Formula  Space group  Method  Result
La5Pb3  P63/mcm, #193  revPBE  volume of the unit cell 587.3 Å³; number of formula units Z 2
zinc pyroarsenate (Zn2As2O7)  C2/m, #12  HSE  volume of the unit cell (22 atoms) 263.8 Å³
molybdenum (Mo)  Fm-3m, #225  DFT-LDA  unit-cell volume (4 atoms) 60.91 Å³; volume per atom 15.23 Å³
KNaIn2Br4  P2/m  DFT-LDA  unit cell volume 247.3 Å³; number of atoms in the cell 8; volume per atom 30.91 Å³
sodium thioarsenite (Na3AsS3)  R3c, #161  vdW-DF-cx  cell volume V (hexagonal axes, 42 atoms) 932.6 Å³
BaHf6Ta2Sb4S24  P-1, #2  r²SCAN  unit cell volume (74 atoms) 1899 Å³
LuTaP2  P63/mmc, #194  HSE  cell volume (8 atoms) 143.3 Å³; volume per atom 17.91 Å³
ThVB4  Pbam, #55  GGA-PBEsol  unit-cell volume 256.8 Å³; number of atoms in the cell 24; volume per atom 10.70 Å³
Hf2Au  I4/mmm, #139  optB86b-vdW  unit-cell volume 120.4 Å³; number of atoms in the cell 6; volume per atom 20.07 Å³
Sc4PtCu2Al  R-3m  r²SCAN  cell volume (hexagonal axes, 24 atoms) 427.5 Å³
Cr4PtCuAu2  P4/mmm, #123  GGA-PBE  conventional cell volume 118.1 Å³; number of formula units Z 1; volume per atom 14.76 Å³
cesium lithium molybdate (CsLiMoO4)  I-4, #82  r²SCAN  conventional cell volume 286.3 Å³; number of atoms in the cell 14
InVMoO7  P63  r²SCAN  volume of the unit cell 379.2 Å³; number of formula units Z 2
PbHgO2  R-3m, #166  optB86b-vdW  unit cell volume (hexagonal axes, 12 atoms) 249.4 Å³
NiGa14AlO24  P1, #1  HSEsol  unit cell volume (Z = 1) 404.8 Å³; volume per atom 10.12 Å³
PbHfS3  R-3, #148  MACE-MPA-0 (machine-learned potential)  cell volume V (hexagonal axes, 30 atoms) 757.3 Å³; volume per atom 25.24 Å³
A15 vanadium-gallium  -  HSEsol  unit cell volume (Z = 2) 112.3 Å³
Ni4SiGe3  Pm, #6  r²SCAN  unit cell volume 103.5 Å³; number of formula units Z 1; volume per atom 12.94 Å³
ordered Mg0.25Zn0.75Se  R3m, #160  PET-MAD-S 1.6+D3(BJ) (machine-learned potential)  volume of the unit cell (hexagonal axes, 24 atoms) 556.1 Å³
La2Cu3Si3  Amm2  r²SCAN  unit cell volume 298.9 Å³; number of formula units Z 2
L12 CrPt3  Pm-3m, #221  r²SCAN  unit-cell volume 59.28 Å³; number of atoms in the cell 4
MgCdS2  Pna21, #33  HSE  cell volume V 384.2 Å³; number of formula units Z 4
W7Mo5  Cmmm  r²SCAN  conventional cell volume 379.2 Å³; number of formula units Z 2; volume per atom 15.80 Å³
TaNi4Si2  P42/mnm, #136  r²SCAN  cell volume (Z = 2) 166.2 Å³